With DFT-r2SCAN, we obtain for Pa3HfCo4Sn4 (P-43m) a cell volume (Z = 1) of 247.0 Å³.
With r²SCAN+rVV10, we obtain for La6RhSb2 (P-62m) a cell volume (Z = 1) of 278.2 Å³ and a volume per atom of 30.91 Å³.
With SevenNet-0 (machine-learned potential), we obtain for zircon-type bismuth vanadate a cell volume of 357.5 Å³, a number of formula units Z of 4 and a volume per atom of 14.89 Å³.
Calculations on Na2ScPaTe4 (P2/m) with r²SCAN+rVV10 yield a cell volume (Z = 1) of 240.4 Å³.